r2SCAN with spin-orbit coupling in second variation predicts that Al2FeMn (I4/mmm, tetragonal) has a r2SCAN m_orb at the site with the largest local moment of 0.010 μB.